First-principles data

NaBa2ReO6 (sodium barium rhenium oxide) (Fm-3m)
functional: r²SCAN
energy above the convex hull: 0.0 meV per atom
atomisation energy per atom: 5.52 eV per atom
ρ: 6.74 g/cm^3
formation energy with SOC: -2.541 eV per atom

MnIBr (P2_1/c)
functional: r²SCAN+U+rVV10 shifted to the HSE06 gap
long-wavelength index of refraction: 2.06
ε_inf: 4.25
index of refraction at 589 nm: 2.13
long-wavelength birefringence: 0.046
refractive-index anisotropy at 589 nm: 0.054
Abbe's number: 22

MnRh2S4 (manganese rhodium sulfide) (Fd-3m)
functional: r²SCAN
electron DOS effective mass: 1.0 mₑ
conduction-band effective DOS at 300 K: 2.6e+19 cm⁻³
E(next same-spin CB) − E(lowest CB): 0.10 eV
m_h*: 1.7 mₑ
m*_DOS,h: 6.0 mₑ
valence band effective density of states N_v at 300 K: 3.7e+20 cm⁻³

MgZnSe2 (Pmn21), Co on Mg's site
functional: r²SCAN+rVV10 with HSE06 band edges
(+1/0) charge transition level above the VBM: 0.11 eV
(+1/0) charge transition level below the CBM: 2.87 eV
(0/-1) charge transition level above the VBM: 2.63 eV
(0/-1) charge transition level below the CBM: 0.35 eV

Sr3Fe2O5Br2 (I4/mmm)
functional: r²SCAN+U+rVV10 and HSE06
ε_inf: 4.23
ε_ion: 12.1
index of refraction: 2.06
birefringence Δn: 0.071
electronic zero-frequency reflectivity R(0): 0.119
electronic polarizability α_e: 24.5 Å³ per formula unit

V3Mo3Sn2 intermetallic (R32), 1/1 superlattice
functional: GGA-PBEsol
bulk modulus: 209 GPa

InAl2N3 (indium aluminum nitride) (P-3m1), +3% [1-100] uniaxial strain
functional: r²SCAN
remark: doubtful
lattice thermal conductivity in the c direction at 300 K: 9.756 W m-1 K-1

amorphous silicon boron magnesium oxynitride (Si0.74B0.16Mg0.1O0.626N0.796)
functional: r²SCAN
remark: a learned potential made the glass
static dielectric constant ε_0: 6.412

Ni3Pd12Zn intermetallic (P4/mmm)
functional: r²SCAN + spin-orbit coupling
spin-only magnetisation: 0.33 T

Mg2Cd4Hg2AsTe7 (P1), close dopant pair
functional: LDA
remark: doubtful: it includes the strain energy of another functional's geometry
E_int of the pair (< 0 for attraction): -0.007 eV

TaFe4Zn intermetallic (F-43m)
functional: LDA
magnetic moment: 0.78 μB per atom

α-SnSe (Pnma), interstitial Se
functional: r²SCAN+rVV10 with HSE06 band edges
remark: further charges may be stable
ZPL energy for hole capture by the -2 charge state: 0.74 eV
Franck-Condon shift d_FC for capture of a hole by a center of charge -2: 0.28 eV
mean phonon energy of the q → q + 1 hole-capture transition with q = -2: 14 meV
S (Huang–Rhys, lower bound) for h⁺ capture at q = -2: 20.2
classical barrier ΔE_b for non-radiative hole capture in the -2 charge state: 0.19 eV
peak photon energy emitted if hole capture by the -2 charge state is radiative: 0.46 eV

MoMn2Pd9 (P4/mmm)
functional: r²SCAN
first-neighbor distance r(Mo–Pd): 2.72 angstrom
Pd–Pd nearest-neighbor distance: 2.72 angstrom
first-neighbor distance r(Mn–Pd): 2.73 angstrom

Hf2Nb3Ru (P63/mmc)
functional: r²SCAN
atomic volume: 18.9 A^3/atom

SrY4Se5 (strontium yttrium selenide) (R-3m)
functional: r²SCAN+rVV10
bulk modulus: 76 GPa

amorphous Te0.78Se0.15Ga0.07
functional: r²SCAN+rVV10
remark: a learned potential made the glass; this method failed its lab check; its conductivities tend to be low
κ_AF at 100 K: 0.130 W m-1 K-1
κ_AF at 150 K: 0.135 W m-1 K-1
κ_AF at 200 K: 0.136 W m-1 K-1
κ_AF at 250 K: 0.137 W m-1 K-1
κ_AF at 400 K: 0.138 W m-1 K-1
κ_AF at 500 K: 0.138 W m-1 K-1

EuGeBr4 (C2)
functional: r²SCAN+rVV10
zz component of the Eu electric-field-gradient tensor in its principal axis system: 6.11 ×10²¹ V/m²
EFG asymmetry (Eu): 0.17
magnitude of e²qQ/h at the Eu site: 133 MHz
highest Eu NQR frequency: 39.8 MHz
zz component of the Ge electric-field-gradient tensor in its principal axis system: 3.08 ×10²¹ V/m²
EFG asymmetry (Ge): 0.97

Ti3Mn3C (titanium manganese carbide) (Fd-3m)
functional: r²SCAN
atomic volume: 13.5 A^3/atom

neon (Ne) (P6_3/mmc)
functional: HSE06+D3
remark: doubtful: two programs disagree under rVV10
atomic volume: 17.8 A^3/atom

LaYCoCu intermetallic (Amm2)
functional: r²SCAN + spin-orbit coupling
Co orbital moment for magnetization along the c axis: 0.062 μ_B
m_orb(La) for M ∥ b: -0.003 μ_B
m_orb(Co) for M ∥ b: 0.060 μ_B

M-yttrium orthoniobate, Ta substituting for Nb (Ta_Nb)
functional: the study of a defect in HSE06 (with r²SCAN's lattice and size correction)
donor level below the CBM (HSE06): 4.72 eV
HSE06 depth of the defect's deepest level from the nearer band edge: 0.60 eV

Cs2PbPdCl6 (cesium lead palladium chloride) (Fm-3m)
functional: r²SCAN+rVV10
energy above the convex hull: 24 meV per atom
atomisation energy per atom: 3.31 eV per atom
ρ: 4.44 g/cm^3
formation energy with SOC: -1.586 eV per atom

Y3Ge5Br (I-4m2)
functional: r²SCAN+rVV10
formation energy from the elements: -0.91 eV per atom

ScInS3 (scandium indium sulfide) (Cmc2_1)
functional: r²SCAN+rVV10 shifted to the HSE06 gap
index of refraction along a at a wavelength of 589 nm: 2.66
refractive index along the b axis at 589 nm: 2.51
refractive index n_c at 589 nm: 2.75

Al2WO6 (aluminum tungsten oxide) (P-31m)
functional: r²SCAN
energy above the convex hull: 35 meV per atom
atomisation energy per atom: 6.41 eV per atom
ρ: 6.62 g/cm^3
formation energy with SOC: -2.825 eV per atom

Rh7Pt5 intermetallic (C2/m)
functional: r²SCAN
atomic volume: 14.4 A^3/atom

C12H10N2O7S2Zn2 (P-1)
functional: r²SCAN+rVV10
electron DOS effective mass: 9.3 mₑ
conduction-band effective DOS at 300 K: 7.1e+20 cm⁻³
gap to the next-higher conduction band: 0.12 eV
m_h*: 16 mₑ
m*_DOS,h: 9.5 mₑ
valence band effective density of states N_v at 300 K: 7.3e+20 cm⁻³

Y4Zn3In intermetallic (R-3m)
functional: r²SCAN
bulk modulus: 64 GPa

Y4NiGe8 (Pmm2)
functional: r²SCAN
magnetic moment: 0.00 μB per atom

NaSr2InBr6 (sodium strontium indium bromide) (R3)
functional: r²SCAN+rVV10
formation energy from the elements: -1.90 eV per atom

Pb3HgTe4 (P4/mmm), at 6 GPa
functional: rMS-RPBEl
remark: doubtful
index of refraction at 589 nm: 4.029

Mg3PBrI2 (Pm)
functional: r²SCAN
minimum optical phonon frequency ω_min at the Γ point (imaginary modes negative): 32.23 1/cm
average high-frequency dielectric constant: 3.825
n_avg (long-wavelength limit, mean over directions): 1.956